Computed values

r²SCAN+rVV10 gives CdSn2S2Br2 (C2/m) an electron band mass of 0.50 mₑ.